Calculations on monoclinic (N₂H₆)(HPO₃F)₂ in C2/c with r²SCAN+rVV10 yield an elastic stiffness C11 of 47.4 GPa, an elastic stiffness C12 of 15.6 GPa, an elastic stiffness C13 of 14.8 GPa, an elastic stiffness C22 of 66.5 GPa, an elastic stiffness C23 of 35.2 GPa and an elastic stiffness C33 of 51.4 GPa.
Calculations on Hfᵢ in monoclinic Mg₂HfO₄ in C2/m with r²SCAN with HSE06 band edges (remark: further charges may be stable) yield a (+3/+4) transition level below the conduction band of 1.73 eV, a (+2/+3) triple donor level above the valence band of 4.61 eV and a (+2/+3) triple donor level below the conduction band of 0.88 eV.
With r²SCAN+rVV10, we obtain for monoclinic Ba₂P₇I in P2₁/m a shortest P–P bond length of 2.15 Å, a nearest-neighbour Ba–P distance of 3.34 Å and a nearest-neighbour Ba–I distance of 3.48 Å.
With HSE06, we obtain for scheelite calcium tungstate (ε = +3% along [001], all other strain components zero) a theoretical energy band gap of 5.85 eV.
With r2SCAN, we obtain for hexagonal La₃CoIn₃Si₂ in P-62m a magnitude of C_Q(Co) of 65.9 MHz, a highest NQR transition frequency for Co of 14.1 MHz, an EFG tensor eigenvalue V_zz for In of -11.9 ×10²¹ V/m², a quadrupole asymmetry parameter for indium of 0.01, a magnitude of C_Q(In) of 223 MHz and a highest NQR transition frequency for In of 37.1 MHz.
Calculations on C11H11ClN4O2 in Cc with r²SCAN+rVV10 yield an EFG tensor eigenvalue V_zz for Cl of 34.1 ×10²¹ V/m², a quadrupole asymmetry parameter for chlorine of 0.13, a magnitude of C_Q(Cl) of 67.4 MHz and a highest NQR transition frequency for Cl of 33.8 MHz.
With PBEsol, we obtain for MgPtAgIn in F-43m (on the lattice of MgPtCuIn) (remark: doubtful: two programs disagree under PBEsol) a resistivity ρ at 300 K of 5.7 μΩ cm.
Calculations on rhombohedral ScZr₂Rh₄Zn(11-20) surface in R-3m (d_slab = 11.2 Å) with r²SCAN+SOC yield a density of states within about 0.2 eV of the Fermi energy of 0.569 states/eV per atom.
Calculations on tetragonal Pd₅AgBi in P4/mmm with r2SCAN yield a nearest-neighbour Pd–Bi distance of 2.75 Å and a nearest-neighbour Pd–Ag distance of 2.81 Å.
Calculations on YNiPb in Pnma with r2SCAN yield a percent change in lattice parameter a per 1% change in volume of 0.44, an axial strain ε_b (%) at a volume strain of 1% of 0.34 and a percentage change in lattice constant c for a volume change of 1% of 0.22.
Calculations on tetragonal K₂NaMnCl₆ in I4/m with r²SCAN+U+rVV10 yield a convex hull distance ΔE_hull of 18 meV per atom and a mass per unit volume of 2.47 g/cm3.
With r2SCAN, we obtain for hexagonal In₃PO₄ in P6₃ a highest phonon frequency ω_max of 1015 cm^-1, a highest zone-center longitudinal optical phonon frequency of 1011 cm^-1, an arithmetic mean of the phonon frequencies of 328 cm^-1, a T_D derived from the average phonon frequency of 629 K, a widest gap in the phonon density of states of 335 cm^-1 and a vibrational zero-point energy of 61.0 meV per atom.
Calculations on monoclinic ordered In₀.₃Ga₀.₁Al₀.₆As₀.₆Sb₀.₄ in C2 (uniaxial strain ∥ [100]: -1%) with r2SCAN yield a theoretical energy band gap of 1.07 eV.
Calculations on monoclinic RbSn₄S₈ in C2/m with r²SCAN+rVV10 yield a theoretical SOC-corrected band gap of 0.00 eV.
Calculations on hexagonal DyTa₇O₁₉(10-11) surface in P-6c2 with r2SCAN yield a surface energy of 1.31 J m⁻².
With HSE06 + spin-orbit coupling, we obtain for orthorhombic K₂PtAs₂ in Cmcm a n_i(600 K) of 7.1e+16 cm^-3 and a n_i(900 K) of 1.9e+18 cm^-3.
With r2SCAN, we obtain for tetragonal Y₃Si₆N₁₁ in P4bm an Y RMS displacement per axis at 0 K of 0.037 Å, a Si RMS displacement per axis at 0 K of 0.038 Å and a N RMS displacement per axis at 0 K of 0.053 Å.
With r2SCAN, we obtain for SnTaNbS4O2 in Cm a density of states within about 0.4 eV of the Fermi energy of 0.245 states/eV per atom.
With r2SCAN, we obtain for orthorhombic ordered Hf₀.₅Ti₀.₅TaB₂ in Pmm2 an E_form of -0.85 eV atom⁻¹.
Calculations on monoclinic YbCoB₅O₁₀ in P2₁/c with r²SCAN+U yield a convex hull distance ΔE_hull of 2 meV per atom, a mass per unit volume of 4.92 g/cm3 and a formation enthalpy with spin-orbit coupling of -2.692 eV atom⁻¹. Measurements on YbCoB5O10 (monoclinic, P21/m) find a density of 4.88 g/cm³ (calculated from X-ray cell, X-ray diffraction).
Calculations on tetragonal Zr₄FeZn in P4/mcc with r²SCAN + spin-orbit coupling yield a magneto-crystalline anisotropy energy density K_MCA of -0.50 MJ/m³ and a magnetocrystalline anisotropy (MCA) of -0.37 meV per magnetic atom.
Calculations on tetragonal Mg₄Ni₃Cu in P4/mmm with r2SCAN yield a real part of the dielectric function at 633 nm of -5.9 and an imaginary dielectric function ε_2(633 nm) of 13.
Calculations on Mg_Si–P_Si in 4H-silicon carbide with HSE06 yield a (0/+1) donor level above the valence band of 0.30 eV, a (0/+1) donor level below the conduction band of 2.84 eV, a (−1/0) acceptor level above the valence band of 0.79 eV and a (−1/0) acceptor level below the conduction band of 2.35 eV.
With OFR2, we obtain for orthorhombic PbZn₃S₂Se₂ in Cmm2 a m_h* (harmonic average over directions) of 0.766 m₀.
Calculations on the In₀.₂₅Al₀.₁₈₇₅Ga₀.₅₆₂₅P/Ga₀.₃₁₂₅Al₀.₆₈₇₅As interface, (001) orientation, at the in-plane lattice constant of GaAs with HSE06 + spin-orbit coupling yield a conduction band offset of the second layer with respect to the first layer of 0.087 eV, a valence band offset of the first layer with respect to the second layer of -0.121 eV, a theoretical band gap E_g of the first layer of 1.988 eV and a theoretical band gap E_g of the second layer of 1.954 eV.
Calculations on rhombohedral thallium indium disulfide in R-3m with r2SCAN (remark: without LO-TO splitting) yield a highest optical phonon frequency at Γ of 279 cm^-1.
Calculations on rhombohedral scandium aluminate in R3c with r2SCAN (remark: doubtful) yield a CBM effective mass of 2.77 m₀.
Calculations on Sr3HfTiO7 in I4mm (+2.25% biaxial strain in the (110) plane) with SevenNet-0 (machine-learned potential) yield a volume per atom of 14.6 Å^3/atom.
With r2SCAN, we obtain for hexagonal Hf₆CuSn₂ in P-62m an optical reflectivity R at 450 nm of 47 %, an optical reflectivity R at 550 nm of 52 %, an optical reflectivity R at 633 nm of 54 % and an optical reflectivity R at 650 nm of 55 %.
With LDA (VWN), we obtain for CoSi in C2/m a density of states within about 0.2 eV of the Fermi energy of 0.734 states/eV per atom and an average v_F of 3.531 10⁵ m/s.
Calculations on orthorhombic SrAuZn₂Si in Imm2 with r2SCAN yield a density of states at the Fermi level with spin-orbit coupling of 0.32 per eV per atom.
With r²SCAN+D3(BJ), we obtain for trigonal NbTi₂S₂Se₄ in P3m1 a volume per atom of 21.7 Å^3/atom.